Computed values

Formula	Space group	Case	Theory	Remark	Calculated band gap [eV]
FeRhPt	I4mm	+2.4% shear deformation between [001] and [100]	PBEsol+DMFT	not the ground state	0.0